Task: estimate the r2SCAN+rVV10 result for Au₃Ba₂PdSb₄ (No. 115).
Answer: unit-cell volume 258.1 Å³, number of atoms in the cell 10 and volume per atom 25.81 Å³

Task: estimate the DFT (r2SCAN) result for NbNiAl2 (I-4m2).
Answer: unit-cell volume (8 atoms) 116.2 Å³ and volume per atom 14.53 Å³

Q: What does DFT (PBE) give for GaInO₃ (No. 194)?
A: The unit-cell volume (10 atoms) is 120.1 Å³ and the volume per atom is 12.01 Å³.

Task: estimate the r2SCAN+U+rVV10 result for BrI₂MnRb (No. 108).
Answer: unit-cell volume 723.8 Å³, number of atoms in the cell 20 and volume per atom 36.19 Å³

Task: estimate the r2SCAN+rVV10 result for Al₂AsSb (No. 115).
Answer: unit-cell volume (4 atoms) 103.3 Å³

Q: What does DFT (r2SCAN) give for CuS₃SrY (No. 62)?
A: The unit-cell volume is 524.2 Å³ and the number of formula units Z is 4.

Q: What does DFT (r2SCAN) give for As₂Zn₃ (No. 137)?
A: The unit-cell volume is 812.8 Å³ and the number of formula units Z is 8.

Q: What does r2SCAN+D3(BJ)-ATM give for Sc2AgAuAl2 (P3)?
A: The unit-cell volume (Z = 3) is 328.7 Å³.

Q: What does optB88-vdW give for TiNb4 (C2/m)?
A: The unit-cell volume is 177.4 Å³ and the number of formula units Z is 2.

Task: estimate the DFT (PBEsol) result for Al3InP2As2 (Pm).
Answer: unit-cell volume (8 atoms) 182.5 Å³

Task: estimate the optB86b-vdW result for EuGa₂Se₄ (No. 70).
Answer: unit-cell volume (224 atoms) 5793 Å³

Q: What does DFT (r2SCAN) give for Mg2Si5N8 (Cc)?
A: The unit-cell volume is 673.2 Å³ and the number of formula units Z is 4.

Q: What does DFT (r2SCAN) give for Al₅AsN₂Sb₂ (No. 160)?
A: The unit-cell volume (hexagonal axes, Z = 3) is 559.3 Å³.

Q: What does r2SCAN+D3(BJ) give for B₂CdO₄ (No. 66)?
A: The unit-cell volume (28 atoms) is 259.9 Å³.

Q: What does DFT (r2SCAN) give for AlNb₆Ni (No. 200)?
A: The unit-cell volume (Z = 1) is 134.4 Å³.

Task: estimate the DFT (PBEsol) result for MoO₄Sr (No. 141).
Answer: unit-cell volume (24 atoms) 398.0 Å³ and volume per atom 16.58 Å³